Computed values

Within RPBE+SOC, MgHgS$_{2}$ [No. 115] is found to have an orientationally averaged effective hole mass (harmonic average) of 0.407 m0.

LiF (at 6 GPa) was studied in DFT-LDA (remark: doubtful), where its orientationally averaged effective hole mass (harmonic average) equals 2.228 m0.

CdTe was studied in PW91, where its orientationally averaged effective hole mass (harmonic average) equals 0.147 m0. As measured, CdTe (F-43m) has a hole mass of 0.63 m_e (zincblende, 300 K).

O3-NaRhO2 [R-3m] (-4.5% biaxial strain in the (0001) plane) was studied in MS2 (remark: doubtful), where its orientationally averaged effective hole mass (harmonic average) equals 2.585 m0.